FePt2Ni in P4/mmm | r2SCAN meta-GGA | unit cell volume (4 atoms): 54.10 Å³
Cs2AgF4 in Cmce | HSEsol | unit cell volume (28 atoms): 582.4 Å³ | volume per atom: 20.80 Å³
TlFeS2 in C2/m | r2SCAN meta-GGA | unit cell volume (Z = 4): 392.6 Å³
Ga2AsN in P-4m2 | PET-OMat-S (machine-learned potential) | unit cell volume: 68.52 Å³ | number of formula units Z: 1 | volume per atom: 17.13 Å³